First-principles data

Compound & Space group & Theory & Energy above the hull (EAH) [meV per atom] & Cohesive energy E$_c$ [eV per atom] & Theoretical density [g/cm3] \\
\hline
La$_2$S$_4$Zn & P2$_1$/m, no. 11 & r²SCAN & 83 & 5.02 & 4.71 \\
AgH$_4$MoNSe$_4$ & P1, no. 1 & r2SCAN+rVV10 & 43 & 3.45 & 4.52 \\